First-principles data

BeZn₄Se₂Te₃ in R3m, #160 by SevenNet-0 (machine-learned potential) -> cell volume (hexagonal axes, 30 atoms) 771.4 Å³, volume per atom 25.71 Å³
NbW₃Mo₂ in Amm2, #38 by GGA-PBEsol -> cell volume (12 atoms) 190.0 Å³, volume per atom 15.83 Å³